Simulation summary

Cr3 Cu2 S8 Sn1 (space group R-3m, No. 166) | r2SCAN | EFG Vzz (Cu) -1.25 ×10²¹ V/m² | copper electric field gradient (EFG) asymmetry parameter 0.00 | Cu NQCC (absolute value) 6.65 MHz | highest NQR transition frequency for Cu 3.32 MHz | EFG Vzz (Cr) -0.53 ×10²¹ V/m² | chromium electric field gradient (EFG) asymmetry parameter 0.08
Ca1 Ru3 V2 (space group P4/mmm, No. 123) | r2SCAN | EFG Vzz (Ca) -2.26 ×10²¹ V/m² | calcium electric field gradient (EFG) asymmetry parameter 0.00 | Ca NQCC (absolute value) 2.23 MHz | highest NQR transition frequency for Ca 0.478 MHz | EFG Vzz (V) 0.51 ×10²¹ V/m² | vanadium electric field gradient (EFG) asymmetry parameter 0.00
La2 Pd9 Ti1 (space group P4/mmm, No. 123) | r2SCAN | EFG Vzz (La) -0.82 ×10²¹ V/m² | lanthanum electric field gradient (EFG) asymmetry parameter 0.00 | La NQCC (absolute value) 4.10 MHz | highest NQR transition frequency for La 0.879 MHz | EFG Vzz (Ti) -0.93 ×10²¹ V/m² | titanium electric field gradient (EFG) asymmetry parameter 0.00
Al1 Ge1 I1 (space group Cmcm, No. 63) | r²SCAN+rVV10 | EFG Vzz (Al) -5.81 ×10²¹ V/m² | aluminum electric field gradient (EFG) asymmetry parameter 0.43 | Al NQCC (absolute value) 20.6 MHz | highest NQR transition frequency for Al 5.97 MHz | EFG Vzz (Ge) -7.33 ×10²¹ V/m² | germanium electric field gradient (EFG) asymmetry parameter 0.69
C5H5Ag2Cl2NS (space group P21/c, No. 14) | r²SCAN+rVV10 | EFG Vzz (N) -2.43 ×10²¹ V/m² | nitrogen electric field gradient (EFG) asymmetry parameter 0.95 | N NQCC (absolute value) 1.20 MHz | highest NQR transition frequency for N 1.19 MHz | EFG Vzz (S) 16.4 ×10²¹ V/m² | sulfur electric field gradient (EFG) asymmetry parameter 0.29
Ni6 Te1 Y12 (space group Im-3, No. 204) | r2SCAN | EFG Vzz (Y) -6.07 ×10²¹ V/m² | yttrium electric field gradient (EFG) asymmetry parameter 0.95 | EFG Vzz (Ni) 7.67 ×10²¹ V/m² | nickel electric field gradient (EFG) asymmetry parameter 0.81 | Ni NQCC (absolute value) 30.1 MHz | highest NQR transition frequency for Ni 16.6 MHz
F1 Mn2 O3 (space group Amm2, No. 38) | r²SCAN+U | EFG Vzz (F) -11.2 ×10²¹ V/m² | fluorine electric field gradient (EFG) asymmetry parameter 0.17
Ge1 Li2 Pb1 S4 (space group I-42m, No. 121) | r2SCAN | EFG Vzz (Ge) -0.022 ×10²¹ V/m² | germanium electric field gradient (EFG) asymmetry parameter 0.00 | Ge NQCC (absolute value) 0.105 MHz | highest NQR transition frequency for Ge 0.017 MHz | EFG Vzz (S) 13.1 ×10²¹ V/m² | sulfur electric field gradient (EFG) asymmetry parameter 0.51
Mg1 Rh1 Zn1 (space group Imma, No. 74) | r2SCAN | EFG Vzz (Mg) 0.89 ×10²¹ V/m² | magnesium electric field gradient (EFG) asymmetry parameter 0.80 | Mg NQCC (absolute value) 4.30 MHz | highest NQR transition frequency for Mg 1.18 MHz | EFG Vzz (Rh) -14.9 ×10²¹ V/m² | rhodium electric field gradient (EFG) asymmetry parameter 0.03
LaAgC (space group C2/m) | r2SCAN | EFG Vzz (C) -4.66 ×10²¹ V/m² | carbon electric field gradient (EFG) asymmetry parameter 0.04
VOF (space group Pnma) | r²SCAN+U | EFG Vzz (V) -3.98 ×10²¹ V/m² | vanadium electric field gradient (EFG) asymmetry parameter 0.77 | V NQCC (absolute value) 5.00 MHz | highest NQR transition frequency for V 1.01 MHz | EFG Vzz (O) 1.44 ×10²¹ V/m² | oxygen electric field gradient (EFG) asymmetry parameter 0.86
Cu1 Si4 Zr4 (space group C2/m, No. 12) | r2SCAN | EFG Vzz (Cu) -3.11 ×10²¹ V/m² | copper electric field gradient (EFG) asymmetry parameter 0.08 | Cu NQCC (absolute value) 16.5 MHz | highest NQR transition frequency for Cu 8.27 MHz
BaLaMg10 (space group Pmmm) | r2SCAN | EFG Vzz (Ba) -1.73 ×10²¹ V/m² | barium electric field gradient (EFG) asymmetry parameter 0.87 | Ba NQCC (absolute value) 9.87 MHz | highest NQR transition frequency for Ba 5.52 MHz | EFG Vzz (La) 1.15 ×10²¹ V/m² | lanthanum electric field gradient (EFG) asymmetry parameter 0.69
K2 Rb1 Se4 V1 (space group I-42m, No. 121) | r²SCAN+rVV10 | EFG Vzz (Se) 5.26 ×10²¹ V/m² | selenium electric field gradient (EFG) asymmetry parameter 0.04
Al1 Bi1 Hf2 Ni2 (space group I-42d, No. 122) | r2SCAN | EFG Vzz (Hf) 9.59 ×10²¹ V/m² | hafnium electric field gradient (EFG) asymmetry parameter 0.97 | Hf NQCC (absolute value) 781 MHz | highest NQR transition frequency for Hf 150 MHz | EFG Vzz (Ni) -4.98 ×10²¹ V/m² | nickel electric field gradient (EFG) asymmetry parameter 0.92
In5 Sc4 Zn2 (space group P2/m, No. 10) | r2SCAN | EFG Vzz (Zn) -2.69 ×10²¹ V/m² | zinc electric field gradient (EFG) asymmetry parameter 0.10 | Zn NQCC (absolute value) 7.94 MHz | highest NQR transition frequency for Zn 2.38 MHz